With r2SCAN meta-GGA, we obtain for tetragonal Ca₅Pd₂Sn (space group I4/mcm, tetragonal) a DOS(EF) of 0.57 per eV per atom.
Calculations on rhombohedral I₆Rb₄Yb (space group R3̄c, rhombohedral) with r²SCAN+rVV10 yield a mean net atomic charge of Rb from Bader analysis of 0.83 e, a mean net atomic charge of Yb from Bader analysis of 1.47 e and a mean net atomic charge of I from Bader analysis of -0.80 e.
Calculations on alpha-alane (AlH₃) with HSE06 hybrid DFT yield a ΔHf of 0.0 eV atom⁻¹. In experiments on it, the formation enthalpy is -11.4 kJ/mol (hexagonal, 298 K).
With r2SCAN meta-GGA, we obtain for orthorhombic AgCu₂Pd₆ (space group Fmmm, orthorhombic) a ΔHf of 0.0 eV atom⁻¹.